When HgS [P63/m] is calculated with r2SCAN+rVV10, the energy above the convex hull is 139 meV per atom, the energy of cohesion is 2.01 eV atom⁻¹, the density is 6.29 g cm⁻³ and the formation energy per atom including spin-orbit coupling is -0.114 eV atom⁻¹. Experiment gives HgS (cinnabar, P3121) a density of 8.1 g/cm³ and a formation enthalpy of -57.3 kJ/mol (298 K). Experiment gives HgS (phase not stated) a cohesive energy of 95 kcal/mol. We ran r2SCAN+rVV10 on TaK3Se4 [No. 62] and found that its energy above the convex hull is 0.0 meV per atom, its energy of cohesion is 4.06 eV atom⁻¹, its density is 4.00 g cm⁻³ and its formation energy per atom including spin-orbit coupling is -1.325 eV atom⁻¹.